Pd4In3Ga (P3_1)
functional: r2SCAN meta-GGA
magnetic moment: 0.00 μB/formula unit

α-quartz GeO2 (P3121)
functional: r2SCAN meta-GGA
net magnetic moment: 0.00 μB/formula unit